Simulation summary

HfZr5N6 [No. 123] by HSE03+SOC => volume of the unit cell (12 atoms) 142.0 Å³